When FeCo3Pd (P-1) is calculated with MS-B86bl (remark: another spin order may be lower), the net magnetic moment is 8.51 μB per formula unit.
When Ta6Cr2MoCo3 (No. 71) is calculated with DFT-PBEsol (remark: another spin order may be lower), the net magnetic moment is 2.99 μB/formula unit.
When MgMn2Se4 (No. 227) is calculated with DFT-r2SCAN, the magnetic moment is 8.00 μB per formula unit.
When perovskite LiNiH3 is calculated with DFT-r2SCAN, the magnetic moment is 0.00 μB per formula unit.
We ran r²SCAN+U on V2F7 (No. 15) and found that its net magnetisation per formula unit is 0.00 μ_B.
When stannite Cu2HgGeTe4 (I-42m) is calculated with DFT-r2SCAN, the net moment per formula unit is 0.00 μB.
When La4FeOS6 (No. 8) is calculated with DFT-r2SCAN, the total spin moment is 0.00 μB/formula unit.
When MnS2 (No. 58) is calculated with r²SCAN+rVV10, the total spin moment per formula unit is 0.00 μB.
When Fe2NiH (No. 139) is calculated with DFT-r2SCAN, the net magnetisation is 6.05 μB per formula unit.
We ran DFT-HSE06 on Na23LiGe2Si9O32(O2)2 (P1) and found that its magnetic moment per formula unit is 0.00 μB.
We ran rev-vdW-DF2 on Zn2AsPSe6 (No. 157) and found that its magnetic moment is 0.00 μB per formula unit.
When karelianite (V2O3) is calculated with vdW-DF-cx (remark: other calculations of this phase find no net moment), the magnetic moment is 2.4 μB/formula unit.
We ran DFT-r2SCAN on InSiS3 (R-3) and found that its magnetic moment per formula unit is 0.00 μB.
We ran DFT-PBE on CaTm2O4 (No. 227) (remark: 4f moments left out) and found that its magnetic moment is 0.00 μB/formula unit.
When Mn4Sb2O9 (No. 165) is calculated with DFT-r2SCAN, the net magnetisation per formula unit is 0.00 μ_B.
We ran DFT-r2SCAN on La5Sb3 (No. 193) (remark: the magnetic order is undecided) and found that its magnetic moment per formula unit is 1.73 μB.